Computed values

At the r2SCAN+SOC level, p-type conduction in BaCu2SnSe4 [Ama2] (remark: The undoped crystal's own electrons and holes change the coefficient by 10 μV/K or more up to 10¹⁹ per cm³ at 900 K, and the second set's often at heavier doping and lower temperature too. Those values, of which some even have their sign reversed, hang on the gap, and on giving electrons and holes the same relaxation time. r2SCAN usually makes a gap too narrow) shows a Seebeck coefficient S at T = 600 K and doping concentration 1e+18 cm⁻³ of 714 uV/K, a Seebeck coefficient S at T = 600 K and doping concentration 1e+19 cm⁻³ of 525 uV/K, a Seebeck coefficient S at T = 600 K and doping concentration 1e+20 cm⁻³ of 329 uV/K and a Seebeck coefficient S at T = 600 K and doping concentration 1e+21 cm⁻³ of 146 uV/K. At the DFT-r2SCAN level, Ca3InN3 [P21/c] shows a distance to the convex hull of 51 meV/atom, an atomisation energy per atom of 4.05 eV atom⁻¹ and a D_calc of 3.96 g/cm^3. According to DFT-r2SCAN, Sc4RhAu3 [Pmmm] has an imaginary part of the interband dielectric function at 0.5 eV of 44, an imaginary part of the interband dielectric function at 0.75 eV of 17, an imaginary part of the interband dielectric function at 1 eV of 12, an imaginary part of the interband dielectric function at 1.25 eV of 8.6, an imaginary part of the interband dielectric function at 1.5 eV of 7.0 and an imaginary part of the interband dielectric function at 2 eV of 5.8. According to DFT-r2SCAN, Be2Sn2AsP3 [C2] has a distance to the convex hull of 6 meV/atom, an atomisation energy per atom of 3.68 eV atom⁻¹, a D_calc of 4.30 g/cm^3 and a formation energy E_f calculated with spin–orbit coupling (SOC) of -0.281 eV atom⁻¹. According to vdW-DF2, P substituting for S (P_S) in Zn4S2SeTe [P-4m2] (site fraction 1/8) (remark: doubtful: it includes the strain energy of another functional's geometry) has a substitutional energy of 1.76 eV. At the r2SCAN+rVV10 level, the (101) AgCd2GaTe4 surface [I-42m] (a half layer of Ag termination above Te) shows a surface energy per unit area of 0.45 J/m^2. At the DFT-r2SCAN level, ordered Cd0.5Zn0.5S [P-4m2] shows a B_0 of 69 GPa. At the DFT-r2SCAN level, Sc5Ge3 [P63/mcm] (remark: metallic, and in good metals electrons carry most of the heat) shows an electronic part of the thermal conductivity at room temperature derived from the electrical resistivity via the W–F law of 8.5 W/mK, a ratio of bulk modulus to shear modulus of 1.25, a longitudinal wave velocity of 6.41 km s⁻¹, a shear-wave speed c_s of 3.99 km s⁻¹, an average acoustic velocity of 4.40 km s⁻¹, a θ_D of 481 K and a κ_min of 1.1 W/mK. At the r2SCAN+rVV10 level, YCuTe2 [P3m1] (at 300 kelvin) shows a phonon frequency below which 50% of the heat is carried of 37 1/cm and a phonon frequency below which 90% of the heat is carried of 73 1/cm. According to DFT-r2SCAN, MgMoPt6 [P4/mmm] has a C11 of 343 GPa, a C12 of 191 GPa, a C13 of 188 GPa, a C33 of 332 GPa, a C44 of 124 GPa and a C66 of 133 GPa. According to DFT-r2SCAN, Rb4H4TeS3 [P1] (on the lattice of K4H4TeS3) has a lowest ω_opt(Γ) (< 0 if imaginary) of 33.46 1/cm, an average ε_∞ of 3.578 and a n_∞ (orientational average) of 1.891. According to DFT-r2SCAN, LaZn2P2 [P-3m1] has an average atomic basin volume of lanthanum from Bader analysis of 22.3 Å3, an average atomic basin volume of zinc from Bader analysis of 14.2 Å3 and an average atomic basin volume of phosphorus from Bader analysis of 24.8 Å3.